Compound, Symmetry, Method, Result
Fe5Mn3, Im-3m, PET-OMat-S (machine-learned potential), cell volume (16 atoms) 178.8 Å³
Ni5PSn, P4/mmm, r²SCAN+rVV10, volume of the unit cell (Z = 1) 84.14 Å³; volume per atom 12.02 Å³
Ge2Se3Sn2Te, Pm, rVV10, unit cell volume 228.3 Å³; number of formula units Z 1; volume per atom 28.54 Å³
MgPd2Zn, Fm-3m, HSE06, cell volume 238.4 Å³; number of formula units Z 4; volume per atom 14.90 Å³
CGaNbZr, P6_3mc, r²SCAN, volume of the conventional unit cell 124.6 Å³; number of atoms in the cell 8
Nowotny–Juza lithium zinc nitride, -, HSE06, unit cell volume (12 atoms) 115.3 Å³
Ca3I2Sn, P3_112, r²SCAN+rVV10, unit cell volume 619.4 Å³; number of formula units Z 3; volume per atom 34.41 Å³
C2SiTi, R3m, PET-MAD-S 1.6+D3(BJ) (machine-learned potential), cell volume V (hexagonal axes) 276.7 Å³; number of formula units Z 6
FeTe3V, P2_1/m, r²SCAN+rVV10, unit-cell volume (Z = 2) 258.6 Å³
B1 lead selenide, -, LDA, unit cell volume (8 atoms) 216.3 Å³; volume per atom 27.04 Å³
Bi2SSc4Se, I-4m2, SevenNet-0 (machine-learned potential), unit cell volume 381.8 Å³; number of formula units Z 2
cubic perovskite strontium titanate, -, PW91, volume of the unit cell 60.89 Å³; number of formula units Z 1; volume per atom 12.18 Å³
MoNi6Zn, P4/mmm, r²SCAN, unit-cell volume (Z = 1) 90.15 Å³; volume per atom 11.27 Å³
C6NbZr5, C2/m, PBEsol, unit cell volume 297.4 Å³; number of atoms in the cell 24; volume per atom 12.39 Å³
Al4Ge3SiTe4, R-3m, r²SCAN+rVV10, cell volume V (hexagonal axes) 2011 Å³; number of atoms in the cell 72
Ga2InN3, P3m1, PET-OMat-S (machine-learned potential), cell volume V (6 atoms) 79.04 Å³; volume per atom 13.17 Å³